DFT results

We ran r2SCAN+rVV10 on RbNaSe3 (Cmc2_1) and found that its conventional cell volume (20 atoms) is 585.0 Å³.

We ran HSE06 hybrid DFT on BaRh2SiS6 (P-1) and found that its cell volume is 446.6 Å³ and its number of atoms in the cell is 20.

We ran rigid-ion Morse (force field) on MgZnO2 (Pm) and found that its unit cell volume is 189.5 Å³, its number of atoms in the cell is 16 and its volume per atom is 11.85 Å³.

We ran DFT (PBEsol) on SrRhGa2Al4 (P4/mmm) and found that its unit cell volume is 149.9 Å³ and its number of formula units Z is 1.

We ran r2SCAN meta-GGA on Ti4Rh3Pd2 (C2/m) and found that its volume of the unit cell (18 atoms) is 270.7 Å³ and its volume per atom is 15.04 Å³.

We ran SevenNet-0 (machine-learned potential) on Ba3ZrTi2O9 (Cmm2) and found that its unit cell volume (30 atoms) is 425.2 Å³.

When Ba4SnGe3O12 (P1) is calculated with MACE-MPA-0 (machine-learned potential), the cell volume is 363.0 Å³ and the number of formula units Z is 1.

We ran HSE06 hybrid DFT on CaTiP2O8 (C2/m) and found that its cell volume V (Z = 2) is 295.4 Å³ and its volume per atom is 12.31 Å³.

We ran DFT (PBE) on AlGaAs2 (P-4m2) and found that its cell volume is 190.2 Å³ and its number of formula units Z is 2.

We ran DFT (PBE) on CaCd2N (P4/nmm) and found that its volume of the unit cell (Z = 2) is 153.0 Å³.

When Ca2HfGeO6 (P4/mmm) is calculated with DFT (PBE), the volume of the unit cell (Z = 1) is 124.1 Å³.

We ran r2SCANh on CdMn3S4 (P3m1) and found that its cell volume (Z = 1) is 182.1 Å³ and its volume per atom is 22.76 Å³.